Computed values

| Formula | Space group | Method | Total EPC strength |
|---|---|---|---|
| tetragonal CaIr4Si3 | P4/mmm | linear response in r2SCAN | 0.30 |